DFT results

* PdCuIn4 (I422): r2SCAN 4d-projected electron count per Pd site in the occupied bands 9.3, normalized first moment of the occupied Pd 4d projected density of states about E_F -3.56 eV, 3d-projected electron count per Cu site in the occupied bands 9.7, normalized first moment of the occupied Cu 3d projected density of states about E_F -3.27 eV, 5s-projected electron count per In site in the occupied bands 1.2, normalized first moment of the occupied In 5s projected density of states about E_F -5.10 eV
* LaScNi2Si4 (Amm2): r2SCAN 3d-projected electron count per Ni site in the occupied bands 8.9, normalized first moment of the occupied Ni 3d projected density of states about E_F -2.63 eV, 3p-projected electron count per Si site in the occupied bands 3.0, normalized first moment of the occupied Si 3p projected density of states about E_F -3.74 eV
* Nb5B2Sb (I4/mcm): r2SCAN 5p-projected electron count per Sb site in the occupied bands 3.3, normalized first moment of the occupied Sb 5p projected density of states about E_F -4.49 eV
* Rb2MnCrS4 (Fddd): r2SCAN+rVV10 4p-projected electron count per Rb site in the occupied bands 6.0, mean energy of the filled rubidium 4p states measured from the valence band edge -10.89 eV, 3d-projected electron count per Mn site in the occupied bands 5.3, mean energy of the filled manganese 3d states measured from the valence band edge -2.76 eV, 3d-projected electron count per Cr site in the occupied bands 4.9, mean energy of the filled chromium 3d states measured from the valence band edge -2.75 eV
* TlYVCl6 (P-31c): r2SCAN+U+rVV10 6s-projected electron count per Tl site in the occupied bands 2.0, mean energy of the filled thallium 6s states measured from the valence band edge -4.09 eV, 6p-projected electron count per Tl site in the occupied bands 0.7, 4d-projected electron count per Y site in the occupied bands 1.6, 3d-projected electron count per V site in the occupied bands 3.6, mean energy of the filled vanadium 3d states measured from the valence band edge -0.82 eV
* pyrochlore La2Ce2O7: r2SCAN 4f-projected electron count per Ce site in the occupied bands 0.9, mean energy of the filled cerium 4f states measured from the valence band edge -0.84 eV, 2p-projected electron count per O site in the occupied bands 4.7, mean energy of the filled oxygen 2p states measured from the valence band edge -1.41 eV
* C14H10N8S2 (P-1): r2SCAN+rVV10 2p-projected electron count per C site in the occupied bands 2.8, mean energy of the filled carbon 2p states measured from the valence band edge -4.52 eV, 1s-projected electron count per H site in the occupied bands 0.7, mean energy of the filled hydrogen 1s states measured from the valence band edge -5.39 eV, 2p-projected electron count per N site in the occupied bands 3.2, mean energy of the filled nitrogen 2p states measured from the valence band edge -4.65 eV
* RbZn2MnCl8 (P-1): r2SCAN+U+rVV10 3p-projected electron count per Cl site in the occupied bands 5.6, mean energy of the filled chlorine 3p states measured from the valence band edge -2.04 eV
* Zr6Si2P (P-62m): r2SCAN 4d-projected electron count per Zr site in the occupied bands 3.1, normalized first moment of the occupied Zr 4d projected density of states about E_F -1.80 eV, 3p-projected electron count per Si site in the occupied bands 3.1, normalized first moment of the occupied Si 3p projected density of states about E_F -2.66 eV, 3p-projected electron count per P site in the occupied bands 3.7, normalized first moment of the occupied P 3p projected density of states about E_F -4.30 eV
* Ti6NbCo5 (Immm): r2SCAN 3d-projected electron count per Ti site in the occupied bands 2.9, normalized first moment of the occupied Ti 3d projected density of states about E_F -2.00 eV, 4d-projected electron count per Nb site in the occupied bands 4.8, normalized first moment of the occupied Nb 4d projected density of states about E_F -1.59 eV, 3d-projected electron count per Co site in the occupied bands 7.8, normalized first moment of the occupied Co 3d projected density of states about E_F -2.39 eV
* RbMn(NO2)3 (R3): r2SCAN+U 2p-projected electron count per O site in the occupied bands 4.5, mean energy of the filled oxygen 2p states measured from the valence band edge -4.35 eV
* HgCr2O7 (P3_2): r2SCAN+rVV10 5d-projected electron count per Hg site in the occupied bands 9.7, mean energy of the filled mercury 5d states measured from the valence band edge -4.74 eV, 3d-projected electron count per Cr site in the occupied bands 3.9, mean energy of the filled chromium 3d states measured from the valence band edge -3.79 eV, 2p-projected electron count per O site in the occupied bands 4.6, mean energy of the filled oxygen 2p states measured from the valence band edge -2.43 eV